Computed values

Q: What does r2SCAN+rVV10 give for rhombohedral thallium barium vanadium oxide Tl4BaV2O8 (R-3m, no. 166)?
A: The formation energy per atom is -2.13 eV/atom.

Task: estimate the GGA-PBE result for cubic cesium tantalum telluride Cs3TaTe4 (I-43m, no. 217).
Answer: ρ 4.46 g cm⁻³ and cohesive energy 3.32 eV/atom

Q: What does GGA-PBEsol give for MgZnGa (P4/nmm)?
A: The ρ is 5.02 g cm⁻³ and the DOS at E_F is 0.24 per eV per atom.

Task: estimate the PET-MAD-S 1.6 (machine-learned potential) result for rhombohedral ordered Sc0.5In0.5N (R-3m, no. 166).
Answer: volume per atom 11.9 Å^3/atom

Task: estimate the r²SCAN result for B1 sodium bromide (at 2 GPa).
Answer: m_e* 0.31 m0

Q: What does GGA-PBE give for tetragonal Rb-Ir-Sn compound RbIrSn4 (I4/mcm, no. 140)?
A: The volume per atom is 31.5 Å^3/atom.

Task: estimate the GGA-PBEsol result for trigonal rubidium platinum carbide Rb2PtC2 (P-3m1, no. 164).
Answer: theoretical band-gap energy 1.05 eV

Q: What does r2SCAN+rVV10 give for RbMgSbCl6 (F-43m)?
A: The total magnetic moment per atom is 0.00 Bohr magnetons per atom.

Q: What does r²SCAN give for hexagonal Zr-Nb-Fe compound Zr2Nb2Fe3 (P6/mmm, no. 191)?
A: The total magnetic moment per atom is 0.72 Bohr magnetons per atom.

Task: estimate the r2SCAN+rVV10 result for marcasite-type osmium diantimonide.
Answer: theoretical minimum direct energy gap 0.96 eV

Task: estimate the r2SCAN+rVV10 result for hexagonal osmium diboride.
Answer: formation energy per atom -0.22 eV/atom

Task: estimate the GGA-PBEsol result for orthorhombic disilicon dinitride oxide (Cmc21, no. 36) (+1% uniaxial strain along [010]).
Answer: wavenumber of the lowest-lying optical phonon at the Brillouin zone centre (negative if imaginary) 171.1 1/cm, mean phonon thermal conductivity κ_ph at a temperature of 300 K 75.61 W/mK and mean κ_lat of the monoisotopic crystal at T = 300 K 76.73 W/mK

Task: estimate the r2SCAN+rVV10 result for orthorhombic cesium tetrachloroaluminate (Pnma, no. 62).
Answer: formation energy per atom -2.14 eV/atom

Q: What does PET-MAD-S 1.6+D3(BJ) (machine-learned potential) give for a freestanding sheet of trigonal scandium indium selenide ScInSe3 (P3m1, no. 156) (2 layers)?
A: The energy of cleavage is 0.44 J/m2.

Q: What does r²SCAN give for tetragonal ordered Ga0.5Al0.5P (P-4m2, no. 115)?
A: The volume per atom is 20.4 Å^3/atom.

As measured, CuZn (Pm-3m) at ambient pressure has a band gap of 0 eV (metallic, no gap).
Q: What does GGA-PBEsol give for B2 CuZn (at 4 GPa)?
A: The theoretical band-gap energy is 0.00 eV.